{"compound": "KGeI3 (potassium germanium triiodide)", "space_group": "R3m", "method": "DFT-PBEsol", "unit-cell volume (hexagonal axes) [Å³]": 593.3, "number of formula units Z": 3}
{"compound": "MnAu5", "space_group": "Amm2", "method": "DFT-r2SCAN", "remark": "not the ground state", "unit-cell volume [Å³]": 208.2, "number of formula units Z": 2}
{"compound": "InGaAl2Sb4", "space_group": "I-42m", "method": "PET-OMat-S (machine-learned potential)", "unit-cell volume [Å³]": 505.9, "number of formula units Z": 2}
{"compound": "cubic CsCdCl3", "space_group": "Pm-3m", "method": "PBEsol+D3", "unit-cell volume [Å³]": 138.9, "number of atoms in the cell": 5, "volume per atom [Å³]": 27.78}
{"compound": "HfTi2Cu", "space_group": "P4/mmm", "method": "WC", "unit-cell volume (Z = 1) [Å³]": 66.12, "volume per atom [Å³]": 16.53}
{"compound": "YSc2N3", "space_group": "Pmmn", "method": "DFT-r2SCAN", "unit-cell volume (12 atoms) [Å³]": 149.8}
{"compound": "SrCoO2F", "space_group": "P21", "method": "DFT-HSE06", "unit-cell volume (20 atoms) [Å³]": 250.4, "volume per atom [Å³]": 12.52}
{"compound": "TaPd3", "space_group": "Pmmn", "method": "EAM (force field)", "unit-cell volume (Z = 2) [Å³]": 126.4}